Calculated properties

Calculations on NaTl3(SeO4)2 [P-3m1] with DFT-r2SCAN yield a minimum Se–O interatomic distance of 1.63 Å, a minimum Na–O interatomic distance of 2.43 Å and a minimum Tl–O interatomic distance of 2.62 Å.

Calculations on C₆H₁₈N₂O₁₀Te₂V₂ [P2₁/c] with r²SCAN+U+rVV10 yield a magnitude of the V quadrupole coupling constant of 7.53 MHz, a highest V NQR frequency of 1.56 MHz, an electric field gradient (EFG) Vzz at tellurium nuclei of -46.0 ×10²¹ V/m² and a (Vxx − Vyy)/Vzz at the Te site of 0.11.

Calculations on electrons as charge carriers in FeP₄Si₄ [P1] with HSE06 + spin-orbit coupling yield a peak thermoelectric power factor per relaxation time at room temperature of 9.3 ×10¹⁰ W/(m K² s), a peak thermoelectric power factor per relaxation time at 600 K of 25 ×10¹⁰ W/(m K² s) and a peak thermoelectric power factor per relaxation time at 900 K of 45 ×10¹⁰ W/(m K² s).

Calculations on Ba₄S₅Sr [Immm] with r²SCAN+rVV10 shifted to the HSE06 gap yield a photon energy hν at the 1 per micron onset of direct absorption of 3.29 eV, a computed absorption onset relative to the band gap of 0.14 eV, a photon energy hν at the 10 per micron onset of direct absorption of 3.60 eV, an optical absorption coefficient for vertical transitions at a wavelength of 589 nm of 0.00 per μm and an ideal PCE at 0.5 μm absorber thickness (direct transitions only) of 2.3 %.